Formula, Symmetry, Theory, Result, measured
Li2CrO3, C2/m, r2SCAN+U, density 3.77 g/cm^3; ΔE vs. competing phases 18 meV/atom, -
WO3, I23, r2SCAN+D4, density 7.32 g/cm^3, "WO3 (monoclinic, P21/c): density = 7.2 g/cm³"
Ba3TaS5, "P63/mcm, hexagonal", r2SCAN+rVV10, density 5.48 g/cm^3; ΔE vs. competing phases 172 meV/atom; atomization energy per atom 5.28 eV per atom; DOS at the Fermi level 0.26 per eV per atom, -
titanium(II) fluoride (TiF2), "P42/mnm, tetragonal", r2SCAN+U, density 3.56 g/cm^3, "TiF2 (phase not stated): density = 3.79 g/cm³ (powder, 298 K)"